First-principles data

CdInSbTe [R3m, rhombohedral] | Boltzmann equation in r2SCAN+rVV10 | relative coherence contribution to the lattice thermal conductivity at 300 K (BTE, r2SCAN) 1.05 % | max/min LTC anisotropy at 300 K (DFT-r2SCAN + BTE) 1.05 | lattice thermal conductivity along the least conductive direction at 300 K (BTE, r2SCAN) 5.27 W/(m K) | average frequency-normalised phonon linewidth at 300 K (Boltzmann transport, r2SCAN) 1.89 % | average κ_L at 300 K (BTE, r2SCAN) 5.45 W/(m K)
Ba2AuP [I41/amd, tetragonal] | Boltzmann equation in r2SCAN+rVV10 | relative coherence contribution to the lattice thermal conductivity at 300 K (BTE, r2SCAN) 7.71 % | max/min LTC anisotropy at 300 K (DFT-r2SCAN + BTE) 2.01 | lattice thermal conductivity along the least conductive direction at 300 K (BTE, r2SCAN) 0.96 W/(m K) | average frequency-normalised phonon linewidth at 300 K (Boltzmann transport, r2SCAN) 3.64 % | average κ_L at 300 K (BTE, r2SCAN) 1.61 W/(m K)
Sr2AlO3F [P4/nmm] | Boltzmann equation in r2SCAN | relative coherence contribution to the lattice thermal conductivity at 300 K (BTE, r2SCAN) 5.64 % | max/min LTC anisotropy at 300 K (DFT-r2SCAN + BTE) 2.96 | lattice thermal conductivity along the least conductive direction at 300 K (BTE, r2SCAN) 2.89 W/(m K) | mean phonon Γ/ω (r2SCAN, 300 K) 2.2 % | average κ_L at 300 K (BTE, r2SCAN) 6.66 W/(m K)
Mg2Ga2S5 [P-3m1, trigonal] | Boltzmann equation in r2SCAN+rVV10 | relative coherence contribution to the lattice thermal conductivity at 300 K (BTE, r2SCAN) 1.84 % | mean relative phonon linewidth at 300 K (dispersion-corrected r2SCAN) 1.4 %